Computed values

crystal & space group & theory & formation energy per atom [eV/atom] \\
\hline
GdHTe & P6$_3$/mmc & r²SCAN & -1.30 \\